According to WC, CuNa2AsTe4 (I-42m) has a conventional cell volume (Z = 2) of 525.0 Å³.
According to SevenNet-l3i5 (machine-learned potential), CoIrRu (P3m1) has a cell volume V of 40.12 Å³, a number of formula units Z of 1 and a volume per atom of 13.37 Å³.